Calculated properties

* Si3C (space group C2/m, no. 12), (001) in-plane biaxial strain of -0.75%: PBEsol min. optical phonon freq. at Γ (imag. as negative) -58.19 cm^-1
* ZnAlSbTe (space group R3m, no. 160), +2% uniaxial strain parallel to [1-100]: r2SCAN min. optical phonon freq. at Γ (imag. as negative) 47.98 cm^-1, one-third of the trace of the high-frequency dielectric tensor 9.110, static refractive index n(0) averaged over directions 3.018
* δ-Pd2Al3 (space group P-3m1, no. 164), under an applied pressure of 1.5 GPa: LDA min. optical phonon freq. at Γ (imag. as negative) 153.3 cm^-1
* NbRh2Hg (space group I4/mmm, no. 139), (001) in-plane biaxial strain of +2%: PBEsol min. optical phonon freq. at Γ (imag. as negative) 97.80 cm^-1
* copper aluminum selenide (space group P42/m, no. 84), (001) in-plane biaxial strain of +2.25%: WC min. optical phonon freq. at Γ (imag. as negative) 41.10 cm^-1
* ZrHf2Mo (space group P4/mmm, no. 123): PET-OMat-S (machine-learned potential) min. optical phonon freq. at Γ (imag. as negative) 66.77 cm^-1
* BeCd2O3 (space group Imm2, no. 44), (001) in-plane biaxial strain of -2.4%: HSE06 min. optical phonon freq. at Γ (imag. as negative) 63.22 cm^-1
* ordered Hf0.25Zr0.5Ti0.25O2 (space group I-42m, no. 121), (001) in-plane biaxial strain of +2%: PBEsol min. optical phonon freq. at Γ (imag. as negative) 85.09 cm^-1
* Sn5Si7 (space group P3m1, no. 156): PBEsol min. optical phonon freq. at Γ (imag. as negative) 29.70 cm^-1
* Sr2CdO3 (space group I4/mmm): r2SCAN min. optical phonon freq. at Γ (imag. as negative) 34.74 cm^-1, one-third of the trace of the high-frequency dielectric tensor 4.246, static refractive index n(0) averaged over directions 2.061
* ZrPt2S3Se3 (space group Cm, no. 8): rVV10 min. optical phonon freq. at Γ (imag. as negative) 28.12 cm^-1
* TaNb2RuN4 (space group Pmm2): PET-OMAD-S (machine-learned potential) min. optical phonon freq. at Γ (imag. as negative) -204.9 cm^-1